First-principles data

With r2SCAN+rVV10, we obtain for orthorhombic SrZn₂Bi₂ (space group Fmmm) an abs(C_Q) for Zn of 16.9 MHz, a highest NQR transition frequency for Zn of 5.06 MHz, a bismuth electric field gradient (V_zz) of -52.5 ×10²¹ V/m², a Bi quadrupolar asymmetry parameter η_Q of 0.04, an abs(C_Q) for Bi of 536 MHz and a highest NQR transition frequency for Bi of 89.3 MHz.
Calculations on monoclinic Sr₂BiAmO₆ (space group P2₁/c) with r2SCAN meta-GGA yield a net spin moment of 0.00 μB/atom.
With r2SCAN meta-GGA, we obtain for hexagonal gadolinium oxysulfide a m_e* in the ab plane of 1.1 m₀ and an electron mass parallel to the c-axis of 1.2 m₀.
With r2SCAN+rVV10 with HSE06 band edges, we obtain for an O_As center in tetragonal ordered In₀.₅Ga₀.₅As (space group I4̄2d) (remark: further charges may be stable) a ZPL for capture of a valence-band hole (initial charge state -1) of 0.59 eV, a reorganization energy for hole capture by the q = -1 defect of 0.27 eV, an average phonon energy for hole capture in charge state -1 of 17 meV, a lower limit on the Huang–Rhys factor for hole capture by a center of charge -1 of 16.1, a classical activation energy for non-radiative capture of a hole by the defect with charge -1 of 0.10 eV and a luminescence band maximum for radiative capture of a hole by the defect with charge -1 of 0.32 eV.
Calculations on Cs5Nb2S4Cl9 (space group Immm) with r2SCAN+rVV10 yield an E_hull of 0.0 meV per atom, a cohesive energy (E_coh) of 3.92 eV/atom and a density of 3.58 g/cm³.
Calculations on NaCaTlSi (space group F-43m) with mBJ (remark: doubtful: the gap is so narrow that the bands may be inverted) yield a m_e* of 0.15 m₀.
Calculations on monoclinic AgPt₂S₄ (space group P2/m) with r2SCAN meta-GGA yield an elastic stiffness constant C11 of 148 GPa, an elastic stiffness constant C12 of 64.0 GPa, an elastic stiffness constant C13 of 66.4 GPa, an elastic stiffness constant C22 of 154 GPa, an elastic stiffness constant C23 of 62.9 GPa and an elastic stiffness constant C33 of 136 GPa.
With HSE06 hybrid DFT, we obtain for tetragonal LaAgCdF₆ (space group P4₂nm) a calculated lowest direct bandgap of 4.31 eV and a calculated SOC-corrected band gap of 4.17 eV.